Computed values

| formula | space group | method | zz component of the S electric-field-gradient tensor in its principal axis system [×10²¹ V/m²] | η_Q(S) | S NQCC (absolute value) [MHz] | highest S NQR frequency [MHz] |
|---|---|---|---|---|---|---|
| Pb5O4(SO4) | P21/c | r2SCAN meta-GGA | -1.11 | 0.49 | 1.86 | 0.965 |